Computed values

Task: estimate the r2SCAN meta-GGA result for K3MgH5 (space group I4/mcm).
Answer: V/N 19 Å³/atom

Task: estimate the HSE06 hybrid DFT result for Mg2SnSe4 (space group Cmmm).
Answer: calculated energy band gap 1.1 eV

Task: estimate the r2SCAN meta-GGA result for ScPt12B6 (space group Cmc21).
Answer: shear modulus 45 GPa and tensile modulus 127 GPa

Task: estimate the r2SCAN+rVV10 result for CsGdBeS3 (space group Cmcm).
Answer: V/N 26 Å³/atom